DFT results

Compound	Space group	Functional	Result
TiMoPt₂	P4/mmm	r²SCAN	conventional cell volume (4 atoms) 60.48 Å³
TiNi₂Te₃	P2₁/m	BEEF-vdW	conventional cell volume (Z = 2) 284.9 Å³
Zr2Se	P63/mmc	r²SCAN	unit cell volume 131.6 Å³; number of formula units Z 2; volume per atom 21.94 Å³
BaPbSn2O6	P4/mmm	PBEsol	cell volume 137.3 Å³; number of atoms in the cell 10; volume per atom 13.73 Å³
YInW2N6	I41/a	r²SCAN	unit cell volume 2090 Å³; number of formula units Z 16; volume per atom 13.06 Å³
BaRhSi₃	I4mm	r²SCAN	volume of the conventional unit cell 193.8 Å³; number of atoms in the cell 10
silicon(IV) selenide	P4₁2₁2	PET-OMAD-S (machine-learned potential)	unit cell volume (12 atoms) 302.1 Å³
Li₂HPS₄	P1	r²SCAN	unit cell volume 150.7 Å³; number of formula units Z 1; volume per atom 18.83 Å³